Calculated properties

With r2SCAN meta-GGA, we obtain for Sc2MgGe2 (P4/mbm) a V/N of 19.3 A^3/atom.